Simulation summary

Crystal & Space group & System & Functional & Result \\
\hline
Cu$_{24}$Ta$_7$PSe$_{32}$ & P-43m, #215 & - & HSEsol & calculated band gap including spin-orbit coupling 2.05 eV; density 6.05 g/cm3; energy above the lowest-energy combination of other phases 18 meV atom⁻¹ \\
MgZrAu2 & P4/mmm & - & r2SCAN & calculated band gap including spin-orbit coupling 0.00 eV \\
LiTl$_3$Sb$_2$S$_6$ & C2/m, #12 & - & HSE06 & calculated band gap including spin-orbit coupling 0.00 eV \\
BaMo$_{0.65}$W$_{0.35}$O$_4$ & I4$_1$/a, #88 & randomly mixed alloy & HSE06 & calculated band gap including spin-orbit coupling 5.63 eV; calculated band-gap bowing 0.96 eV \\